Computed values

GdNaO2 (I4_1/amd, no. 141), (101) face, outermost layer Na, subsurface O, from the bulk band edges | hybrid DFT (HSE06) | surface ionization energy 5.51 eV
RuTiO3 (P2_1/m, no. 11), (010) face, d_slab = 11.0 Å | SOGGA | surface ionization energy 3.96 eV
AlCaSiN3 (Cc, no. 9), (010) face | DFT (r2SCAN) | surface ionization energy 4.75 eV
MgCuLaSe3 (P2_1/m, no. 11), (100) face, outermost layer Se, subsurface Mg, from the bulk band edges | hybrid DFT (HSE06) | surface ionization energy 5.91 eV
NiIrSr2O6 (I4/m, no. 87), (100) face, d_slab = 8.2 Å | hybrid DFT (HSE06) | surface ionization energy 4.87 eV
Nb2ZnBa3O9 (P-3m1, no. 164), (01-12) face, outermost layer a half layer of O, subsurface BaNbO, from the bulk band edges | hybrid DFT (HSE06) | surface ionization energy 6.49 eV
MgHgS2 (Cm), (010) surface, 6.2 Å film | hybrid DFT (HSE06) | surface ionization energy 6.47 eV
GeSe2 (Fdd2, no. 43), (010) face, outermost layer a half layer of Se, subsurface Ge, from the bulk band edges | r²SCAN+rVV10 | surface ionization energy 6.56 eV
MgGa3GeN5 (C2221), (011) surface | DFT (r2SCAN) | surface ionization energy 5.64 eV
YMn3Al4O12 (Im-3), (211) surface, ending in O over YAl (out of YMnAl2), O, O and O, from the bulk band edges | r²SCAN+U | surface ionization energy 6.46 eV
Ga2GeO4 (Ama2, no. 40), (100) face, outermost layer O, subsurface Ga, from the bulk band edges | DFT (r2SCAN) | surface ionization energy 6.78 eV
C8H12Li2N2O13 (P2_1/m, no. 11), (010) face, outermost layer 2 H, subsurface C2HO2, from the bulk band edges | r²SCAN+rVV10 | surface ionization energy 8.38 eV
AuCuF6 (R-3), (11-20) surface, 10.6 Å film | DFT (r2SCAN) | surface ionization energy 8.88 eV
CrSr3N3 (P6_3/m, no. 176), (0001) face, spin-unpolarized | DFT (r2SCAN) | surface ionization energy 2.48 eV
CsBiGeS4 (P21/c), (010) surface, ending in half a plane of S over half a plane of S, S, Bi, Ge, Cs2S2, Ge, Bi, S and 2 S, from the bulk band edges | hybrid DFT (HSE06) | surface ionization energy 6.36 eV
Ba3Se4I2 (C2/c), (110) surface, ending in Ba over Se and I, from the bulk band edges | hybrid DFT (HSE06) | surface ionization energy 4.49 eV